Simulation summary

Crystal; Symmetry; Functional; Result; observed
monoclinic Cs₂Li₂PaTe₄; C2/m, no. 12; r²SCAN+rVV10; "energy above hull 0.0 meV/atom; cohesive energy 3.70 eV/atom; density 5.28 g/cm³; formation energy with spin-orbit coupling -1.283 eV/atom"; -
orthorhombic Ba₃Sr₆Ir; Cmcm, no. 63; r²SCAN; "energy above hull 31 meV/atom; cohesive energy 2.49 eV/atom; density 3.52 g/cm³; formation energy with spin-orbit coupling -0.077 eV/atom"; -
YPaGe2O8; I-4m2; r²SCAN; "energy above hull 23 meV/atom; cohesive energy 6.31 eV/atom; density 6.23 g/cm³; formation energy with spin-orbit coupling -2.904 eV/atom"; -
rhombohedral PbLa₃O₆; R3̄, no. 148; r²SCAN; "energy above hull 45 meV/atom; cohesive energy 6.19 eV/atom; density 6.63 g/cm³; formation energy with spin-orbit coupling -2.999 eV/atom"; -
rhombohedral RbNa₂NpBr₆; R3, no. 146; r²SCAN+rVV10; "energy above hull 56 meV/atom; cohesive energy 3.55 eV/atom; density 4.17 g/cm³; formation energy with spin-orbit coupling -1.837 eV/atom"; -
monoclinic indium sulfoiodide (InSI); P2₁/c, no. 14; r²SCAN+rVV10; "energy above hull 25 meV/atom; cohesive energy 3.07 eV/atom; density 4.74 g/cm³; formation energy with spin-orbit coupling -0.671 eV/atom"; InSI (tetragonal): density 4.11 g/cm³ (experimental density, not X-ray)
tetragonal K₂NaMnF₆; I4/mmm, no. 139; r²SCAN+U; "energy above hull 0.0 meV/atom; density 3.15 g/cm³"; -
monoclinic Cs₃YNp₂Se₆; C2/m, no. 12; r²SCAN+rVV10; "energy above hull 2 meV/atom; cohesive energy 4.61 eV/atom; density 5.96 g/cm³; formation energy with spin-orbit coupling -1.846 eV/atom"; -